With r²SCAN, we obtain for NaCa2Ta3O10 in P2_1 a cell volume V (32 atoms) of 434.2 Å³.